First-principles data

At the a learned potential, harmonic, at constant volume, on a structure that the potential relaxed and DFT didn't level, Cs2AgGaF6 (Fm-3m) shows a harmonic heat capacity at 298 K by a learned potential of 223 J/(mol K).